Computed values

At the r2SCAN with HSE06 band edges level, F on S's site in LaGaOS2 (Pbcm) (site 4d at 0.34 0.51 0.25) shows an ε(−/+) − Ev of 2.17 eV and an Ec − ε(−/+) of 0.87 eV. According to HSE, an Al dopant on a Zn site in wurtzite-stannite copper zinc silicon selenide has an ε(0/+) − Ev of 1.73 eV and an Ec − ε(0/+) of 0.02 eV.